Calculated properties

PBEsol predicts that Ti2W (P-3m1) has a volume of the conventional unit cell of 47.58 Å³ and a number of formula units Z of 1.

r2SCAN predicts that LaAl2 (P6/mmm) has a volume of the unit cell of 77.10 Å³, a number of formula units Z of 1 and a volume per atom of 25.70 Å³.

PBEsol predicts that TiPd (P21/m) has a volume of the unit cell of 60.40 Å³ and a number of atoms in the cell of 4.

PBE predicts that TiFeSb (F-43m) has a volume of the unit cell (Z = 4) of 212.0 Å³ and a volume per atom of 17.67 Å³.

r²SCAN+rVV10 gives Ba2GaPbN (P21/m) a unit cell volume (10 atoms) of 295.7 Å³ and a volume per atom of 29.57 Å³.

PET-OMat-S (machine-learned potential) gives Ba2PH (P4/nmm) a unit cell volume (Z = 2) of 226.3 Å³.

SevenNet-0 (machine-learned potential) gives cubic BaSnO3 (Pm-3m) a cell volume V (Z = 1) of 73.42 Å³.

r²SCAN+U predicts that YbMnO3 (P63cm) has a conventional cell volume of 361.2 Å³ and a number of formula units Z of 6.